Compound  Symmetry  Theory  Result
rhombohedral AlIn5P2As4  R3  DFT (LDA)  volume of the conventional unit cell (hexagonal axes, Z = 3) 924.3 Å³
rhombohedral Sn2ZnCuO6  R3  PBE+D3  volume of the conventional unit cell (hexagonal axes, Z = 3) 354.8 Å³
Sr2MnZnO2S2  Cm  r2SCANh  volume of the conventional unit cell 312.4 Å³; number of atoms in the cell 16
cubic RuRe  Pm-3m  DFT (PBE)  volume of the conventional unit cell 29.30 Å³; number of formula units Z 1
monoclinic Be10Mn4MgAs10  C2/m  DFT (r2SCAN)  volume of the conventional unit cell (Z = 2) 783.0 Å³; volume per atom 15.66 Å³
orthorhombic PbCsBr3  Pnma  PBE0  volume of the conventional unit cell (Z = 4) 822.8 Å³; volume per atom 41.14 Å³
orthorhombic AlIn3As4  Pmm2  PBEsol+D3(BJ)  volume of the conventional unit cell 207.1 Å³; number of formula units Z 1
orthorhombic SnSi2  Imma  SevenNet-l3i5 (machine-learned potential)  volume of the conventional unit cell (12 atoms) 299.6 Å³
CuPt-type AlInP2  -  MACE-MPA-0 (machine-learned potential)  volume of the conventional unit cell (hexagonal axes) 282.6 Å³; number of atoms in the cell 12
tetragonal Th2KONF4  I-4m2  r2SCAN+rVV10  volume of the conventional unit cell 286.4 Å³; number of atoms in the cell 18
TiPdPtIn  F-43m  DFT (r2SCAN)  volume of the conventional unit cell (Z = 4) 263.8 Å³
trigonal InSc2Y3N6  P3m1  PET-OMat-S (machine-learned potential)  volume of the conventional unit cell (Z = 1) 160.3 Å³; volume per atom 13.36 Å³
cubic CrCsO2  Fd-3m  DFT (PBEsol)  volume of the conventional unit cell (Z = 8) 607.2 Å³; volume per atom 18.97 Å³
tetragonal Co2MnZrAs2  I-42d  DFT (r2SCAN)  volume of the conventional unit cell (Z = 4) 372.5 Å³
TaMo2Si6  C222  DFT (r2SCAN)  volume of the conventional unit cell 245.9 Å³; number of formula units Z 2
trigonal Ag2Rh3Sb  P-3m1  r2SCAN+D3(BJ)-ATM+SOC  volume of the conventional unit cell 93.83 Å³; number of formula units Z 1
Ba3Sm4O9  R-3c  r2SCANh  volume of the conventional unit cell (hexagonal axes) 1738 Å³; number of formula units Z 6; volume per atom 18.10 Å³
cubic ZrO2  Fm-3m  hybrid DFT (HSE06)  volume of the conventional unit cell 130.3 Å³; number of atoms in the cell 12
Ni3AuAs8  R-3  DFT (r2SCAN)  volume of the conventional unit cell (hexagonal axes, Z = 3) 605.2 Å³
K4AgCl6  P4/mnc  r2SCAN+rVV10  volume of the conventional unit cell (Z = 2) 582.8 Å³
Sc6MoO12  R-3  PBEsol0  volume of the conventional unit cell (hexagonal axes, 57 atoms) 625.8 Å³; volume per atom 10.98 Å³
orthorhombic CoMgC  Cmmm  DFT (r2SCAN)  volume of the conventional unit cell 146.2 Å³; number of atoms in the cell 12
rhombohedral Ga2InBP4  R3m  hybrid DFT (HSE06)  volume of the conventional unit cell (hexagonal axes, Z = 3) 465.5 Å³
tetragonal Zn3CdSe4  P-4m2  hybrid DFT (HSE06)  volume of the conventional unit cell 196.2 Å³; number of atoms in the cell 8
LiTaO3  P4/mbm  DFT (PBE)  volume of the conventional unit cell (Z = 2) 116.4 Å³
cubic PtGeSi  F-43m  SCAN  volume of the conventional unit cell (Z = 4) 197.6 Å³; volume per atom 16.47 Å³
rhombohedral AgNa4Cl5  R-3m  hybrid DFT (HSE06)  volume of the conventional unit cell (hexagonal axes) 674.4 Å³; number of atoms in the cell 30
hexagonal Ag3Mg2Sr  P6/mmm  DFT (r2SCAN)  volume of the conventional unit cell (Z = 1) 136.6 Å³
monoclinic Li2Ca5(CO3)6·2H2O  Pc  HSE06+D3  volume of the conventional unit cell (74 atoms) 811.0 Å³
Se  P3121  PET-OMat-S+D3(BJ) (machine-learned potential)  volume of the conventional unit cell 75.89 Å³; number of atoms in the cell 3
rhombohedral SnSSe  R3m  optB88-vdW  volume of the conventional unit cell (hexagonal axes, Z = 3) 220.1 Å³; volume per atom 24.46 Å³
trigonal AlInCaGe2  P3m1  hybrid DFT (HSE06)  volume of the conventional unit cell (5 atoms) 117.6 Å³